First-principles data

## C12H11IN2O (space group P-1)
r²SCAN+rVV10 results
conduction-band effective mass: 8.00 m_e

## ZnSnAs2 (space group R3m)
r²SCAN+rVV10 results
remark: may be too low, without LO-TO splitting
ω_max: 257 cm^-1

## C13H10N4S (space group C2/c)
r²SCAN+rVV10 results
formation energy per atom: 0.1 eV atom⁻¹

## NbFeSi (space group P2_1/m)
r2SCAN results
density of states at the Fermi level: 0.54 per eV per atom

## LaTmS3 (space group P2_1/m)
r2SCAN results
elastic constant C11: 125 GPa
elastic constant C12: 51.9 GPa
elastic constant C13: 54.7 GPa
elastic constant C22: 152 GPa
elastic constant C23: 55.5 GPa
elastic constant C33: 126 GPa

## Ag2SiSe3 (space group P2_1/c)
r²SCAN with spin–orbit coupling results
remark: The undoped crystal's own electrons and holes change the coefficient by 10 μV/K or more up to 10¹⁸ per cm³ at 900 K, and the second set's often at heavier doping and lower temperature too. Those values hang on the gap, and on giving electrons and holes the same relaxation time. r2SCAN usually makes a gap too narrow. HSE06 gives these bands a gap of 1.68 eV
intrinsic electron or hole concentration at 900 K: 6.1e+16 cm⁻³

## anti-Ruddlesden-Popper Na4OI2, free carriers (electrons)
r²SCAN with spin–orbit coupling results
(S²σ/τ)_max at T = 300 K: 2.2 ×10¹⁰ W/(m K² s)
(S²σ/τ)_max at T = 600 K: 6.1 ×10¹⁰ W/(m K² s)
(S²σ/τ)_max at T = 900 K: 11 ×10¹⁰ W/(m K² s)

## Sr2Pb2GdCu3O8 (space group P4/mmm)
r²SCAN shifted to the HSE06 gap results
ordinary refractive index at 589 nm: 2.77
RI at 589 nm (along c): 2.49